Computed values

Crystal & Method & Valence-band offset (ScVO₄ minus AlInP₂) [eV] & Conduction-band offset (ScVO₄ minus AlInP₂) [eV] \\
\hline
ScVO₄ (101) [I4₁/amd]/AlInP₂ (112) [P-4m2] [zincblende (110)] interface & r2SCAN+rVV10 with HSE06 band edges & -2.98 & -1.03 \\